Simulation summary

formula; symmetry; functional; result
ZnHgS2; Pna21; HSE06 hybrid DFT; "cell volume 363.6 Å³; number of atoms in the cell 16"
CrHfSb2; P-3m1; DFT-LDA; unit cell volume (Z = 1) 84.64 Å³
Al4Co2Mn; R-3m; r2SCAN meta-GGA; "conventional cell volume (hexagonal axes) 277.8 Å³; number of formula units Z 3"
SnAs3; Pmm2; BEEF-vdW; unit-cell volume (Z = 1) 100.1 Å³
BaMgAsH; P31m; DFT (PBE); "unit cell volume 269.2 Å³; number of atoms in the cell 12; volume per atom 22.43 Å³"
Cd2BaSb2; P-3m1; DFT (PBE); "unit cell volume 167.6 Å³; number of formula units Z 1"
NiMnCo2Fe6; P4mm; DFT (PBEsol); unit cell volume (10 atoms) 109.4 Å³
PbP2O6; P21/c; r2SCAN meta-GGA; "unit cell volume (Z = 8) 1023 Å³; volume per atom 14.21 Å³"
NdIrAs; I41md; SevenNet-l3i5 (machine-learned potential); unit cell volume (12 atoms) 260.8 Å³
LaCuSbCl; R3m; PET-MAD-S 1.6 (machine-learned potential); "unit cell volume (hexagonal axes, 12 atoms) 446.2 Å³; volume per atom 37.18 Å³"
YNi2Ga; P63/mmc; r2SCAN meta-GGA; "conventional cell volume 130.5 Å³; number of formula units Z 2"
Hf2GeSiO8; I-4; SevenNet-0 (machine-learned potential); "unit cell volume 244.5 Å³; number of atoms in the cell 24"